Computed values

We ran HSE06 + spin-orbit coupling on holes in tetragonal ThAgPO (P4/nmm, No. 129) and found that its Seebeck coefficient at 900 K (doping 1e+18 per cm³) is 8 μV/K, its Seebeck coefficient at 900 K (doping 1e+19 per cm³) is 235 μV/K and its Seebeck coefficient at 900 K (doping 1e+20 per cm³) is 155 μV/K.
We ran HSE06 + spin-orbit coupling on holes in rhombohedral In2(CN2)3 (R-3c, No. 167) and found that its Seebeck coefficient at 900 K (doping 1e+18 per cm³) is 812 μV/K, its Seebeck coefficient at 900 K (doping 1e+19 per cm³) is 614 μV/K, its Seebeck coefficient at 900 K (doping 1e+20 per cm³) is 415 μV/K and its Seebeck coefficient at 900 K (doping 1e+21 per cm³) is 218 μV/K.
We ran HSE06 + spin-orbit coupling on electrons in monoclinic Cs2NaVO4 (P2_1/m, No. 11) and found that its Seebeck coefficient at 900 K (doping 1e+18 per cm³) is -785 μV/K, its Seebeck coefficient at 900 K (doping 1e+19 per cm³) is -587 μV/K, its Seebeck coefficient at 900 K (doping 1e+20 per cm³) is -388 μV/K and its Seebeck coefficient at 900 K (doping 1e+21 per cm³) is -192 μV/K.
We ran HSE06 + spin-orbit coupling on electrons in monoclinic Ba2Sr3CaMg2Si4O16 (Pm, No. 6) and found that its Seebeck coefficient at 900 K (doping 1e+18 per cm³) is -529 μV/K, its Seebeck coefficient at 900 K (doping 1e+19 per cm³) is -333 μV/K and its Seebeck coefficient at 900 K (doping 1e+20 per cm³) is -156 μV/K.
We ran HSE06 + spin-orbit coupling on electrons in rhombohedral Rb3Au3Sb2 (R-3m, No. 166) and found that its Seebeck coefficient at 900 K (doping 1e+18 per cm³) is -581 μV/K, its Seebeck coefficient at 900 K (doping 1e+19 per cm³) is -387 μV/K, its Seebeck coefficient at 900 K (doping 1e+20 per cm³) is -219 μV/K and its Seebeck coefficient at 900 K (doping 1e+21 per cm³) is -93 μV/K.
We ran r2SCAN + spin-orbit coupling on electrons in monoclinic SrCaLaBiO6 (Pc, No. 7) and found that its Seebeck coefficient at 900 K (doping 1e+18 per cm³) is -710 μV/K, its Seebeck coefficient at 900 K (doping 1e+19 per cm³) is -512 μV/K, its Seebeck coefficient at 900 K (doping 1e+20 per cm³) is -318 μV/K and its Seebeck coefficient at 900 K (doping 1e+21 per cm³) is -146 μV/K.
We ran HSE06 + spin-orbit coupling on holes in ScInSe2 (R-3m) and found that its Seebeck coefficient at 900 K (doping 1e+18 per cm³) is 160 μV/K, its Seebeck coefficient at 900 K (doping 1e+19 per cm³) is 224 μV/K and its Seebeck coefficient at 900 K (doping 1e+20 per cm³) is 103 μV/K.
We ran r2SCAN + spin-orbit coupling on electrons in trigonal Sr3Ga3Ge2TaO14 (P321, No. 150) and found that its Seebeck coefficient at 900 K (doping 1e+18 per cm³) is -544 μV/K, its Seebeck coefficient at 900 K (doping 1e+19 per cm³) is -347 μV/K, its Seebeck coefficient at 900 K (doping 1e+20 per cm³) is -165 μV/K and its Seebeck coefficient at 900 K (doping 1e+21 per cm³) is -38 μV/K.
We ran r2SCAN + spin-orbit coupling on holes in rhombohedral Ba6Sc2W3O18 (R-3m, No. 166) and found that its Seebeck coefficient at 900 K (doping 1e+18 per cm³) is 864 μV/K, its Seebeck coefficient at 900 K (doping 1e+19 per cm³) is 666 μV/K, its Seebeck coefficient at 900 K (doping 1e+20 per cm³) is 467 μV/K and its Seebeck coefficient at 900 K (doping 1e+21 per cm³) is 268 μV/K.
When electrons in monoclinic Ag2In2SiS6 (Cc, No. 9) is calculated with HSE06 + spin-orbit coupling, the Seebeck coefficient at 900 K (doping 1e+18 per cm³) is -464 μV/K, the Seebeck coefficient at 900 K (doping 1e+19 per cm³) is -270 μV/K and the Seebeck coefficient at 900 K (doping 1e+20 per cm³) is -108 μV/K.
When electrons in orthorhombic Ca2MgO3 (Immm, No. 71) is calculated with HSE06 + spin-orbit coupling, the Seebeck coefficient at 900 K (doping 1e+18 per cm³) is -659 μV/K, the Seebeck coefficient at 900 K (doping 1e+19 per cm³) is -462 μV/K, the Seebeck coefficient at 900 K (doping 1e+20 per cm³) is -273 μV/K and the Seebeck coefficient at 900 K (doping 1e+21 per cm³) is -117 μV/K.
We ran r2SCAN + spin-orbit coupling on electrons in orthorhombic LaGaOS2 (Pbcm, No. 57) and found that its Seebeck coefficient at 900 K (doping 1e+18 per cm³) is -638 μV/K, its Seebeck coefficient at 900 K (doping 1e+19 per cm³) is -440 μV/K, its Seebeck coefficient at 900 K (doping 1e+20 per cm³) is -248 μV/K and its Seebeck coefficient at 900 K (doping 1e+21 per cm³) is -91 μV/K.
We ran HSE06 + spin-orbit coupling on holes in orthorhombic lithium zinc germanate (Li2ZnGeO4) (Pmn2_1, No. 31) and found that its Seebeck coefficient at 900 K (doping 1e+18 per cm³) is 870 μV/K, its Seebeck coefficient at 900 K (doping 1e+19 per cm³) is 672 μV/K, its Seebeck coefficient at 900 K (doping 1e+20 per cm³) is 474 μV/K and its Seebeck coefficient at 900 K (doping 1e+21 per cm³) is 278 μV/K.
We ran HSE06 + spin-orbit coupling on holes in cubic lead fluoride and found that its Seebeck coefficient at 900 K (doping 1e+18 per cm³) is 922 μV/K, its Seebeck coefficient at 900 K (doping 1e+19 per cm³) is 724 μV/K, its Seebeck coefficient at 900 K (doping 1e+20 per cm³) is 526 μV/K and its Seebeck coefficient at 900 K (doping 1e+21 per cm³) is 326 μV/K.
We ran HSE06 + spin-orbit coupling on electrons in orthorhombic Bi2CuScS5 (Cmc2_1, No. 36) and found that its Seebeck coefficient at 900 K (doping 1e+18 per cm³) is -649 μV/K, its Seebeck coefficient at 900 K (doping 1e+19 per cm³) is -454 μV/K, its Seebeck coefficient at 900 K (doping 1e+20 per cm³) is -265 μV/K and its Seebeck coefficient at 900 K (doping 1e+21 per cm³) is -96 μV/K.
When holes in trigonal Ba3Si6O9N4 (P3, No. 143) is calculated with HSE06 + spin-orbit coupling (remark: The holes are so heavy that they may hop rather than move in bands, which the calculation assumes), the Seebeck coefficient at 900 K (doping 1e+18 per cm³) is 796 μV/K, the Seebeck coefficient at 900 K (doping 1e+19 per cm³) is 597 μV/K, the Seebeck coefficient at 900 K (doping 1e+20 per cm³) is 398 μV/K and the Seebeck coefficient at 900 K (doping 1e+21 per cm³) is 194 μV/K.
We ran HSE06 + spin-orbit coupling on electrons in monoclinic Ca7NbSi2N9 (P2_1/m, No. 11) and found that its Seebeck coefficient at 900 K (doping 1e+18 per cm³) is -614 μV/K, its Seebeck coefficient at 900 K (doping 1e+19 per cm³) is -416 μV/K, its Seebeck coefficient at 900 K (doping 1e+20 per cm³) is -223 μV/K and its Seebeck coefficient at 900 K (doping 1e+21 per cm³) is -62 μV/K.
When holes in monoclinic Ca3AsP (P2_1/c, No. 14) is calculated with HSE06 + spin-orbit coupling, the Seebeck coefficient at 900 K (doping 1e+18 per cm³) is 704 μV/K, the Seebeck coefficient at 900 K (doping 1e+19 per cm³) is 506 μV/K, the Seebeck coefficient at 900 K (doping 1e+20 per cm³) is 313 μV/K and the Seebeck coefficient at 900 K (doping 1e+21 per cm³) is 148 μV/K.
When electrons in trigonal MgZnSnF6 (P312, No. 149) is calculated with r2SCAN + spin-orbit coupling, the Seebeck coefficient at 900 K (doping 1e+18 per cm³) is -610 μV/K, the Seebeck coefficient at 900 K (doping 1e+19 per cm³) is -414 μV/K, the Seebeck coefficient at 900 K (doping 1e+20 per cm³) is -232 μV/K and the Seebeck coefficient at 900 K (doping 1e+21 per cm³) is -123 μV/K.
When holes in monoclinic Pb2PdBr6 (P2_1/c, No. 14) is calculated with r2SCAN + spin-orbit coupling (remark: The undoped crystal's own electrons and holes change the coefficient by 10 μV/K or more up to 10¹⁸ per cm³ at 900 K, and the second set's often at heavier doping and lower temperature too. Those values hang on the gap, and on giving electrons and holes the same relaxation time. r2SCAN usually makes a gap too narrow. HSE06 gives these bands a gap of 2.34 eV), the Seebeck coefficient at 900 K (doping 1e+18 per cm³) is 598 μV/K, the Seebeck coefficient at 900 K (doping 1e+19 per cm³) is 557 μV/K, the Seebeck coefficient at 900 K (doping 1e+20 per cm³) is 360 μV/K and the Seebeck coefficient at 900 K (doping 1e+21 per cm³) is 156 μV/K.
When electrons in rhombohedral RbLuS2 (R-3m, No. 166) is calculated with r2SCAN + spin-orbit coupling, the Seebeck coefficient at 900 K (doping 1e+18 per cm³) is -671 μV/K, the Seebeck coefficient at 900 K (doping 1e+19 per cm³) is -473 μV/K, the Seebeck coefficient at 900 K (doping 1e+20 per cm³) is -278 μV/K and the Seebeck coefficient at 900 K (doping 1e+21 per cm³) is -111 μV/K.
When electrons in orthorhombic BaThBr6 (Pmma, No. 51) is calculated with r2SCAN + spin-orbit coupling (remark: The electrons are so heavy that they may hop rather than move in bands, which the calculation assumes), the Seebeck coefficient at 900 K (doping 1e+18 per cm³) is -825 μV/K, the Seebeck coefficient at 900 K (doping 1e+19 per cm³) is -627 μV/K, the Seebeck coefficient at 900 K (doping 1e+20 per cm³) is -429 μV/K and the Seebeck coefficient at 900 K (doping 1e+21 per cm³) is -232 μV/K.
When holes in orthorhombic HgBeS2 (Pna2_1, No. 33) is calculated with HSE06 + spin-orbit coupling, the Seebeck coefficient at 900 K (doping 1e+18 per cm³) is 719 μV/K, the Seebeck coefficient at 900 K (doping 1e+19 per cm³) is 521 μV/K, the Seebeck coefficient at 900 K (doping 1e+20 per cm³) is 326 μV/K and the Seebeck coefficient at 900 K (doping 1e+21 per cm³) is 152 μV/K.
When holes in BaUSi2O8 (Cmcm) is calculated with r2SCAN + spin-orbit coupling (remark: The holes are so heavy that they may hop rather than move in bands, which the calculation assumes), the Seebeck coefficient at 900 K (doping 1e+18 per cm³) is 801 μV/K, the Seebeck coefficient at 900 K (doping 1e+19 per cm³) is 603 μV/K, the Seebeck coefficient at 900 K (doping 1e+20 per cm³) is 404 μV/K and the Seebeck coefficient at 900 K (doping 1e+21 per cm³) is 201 μV/K.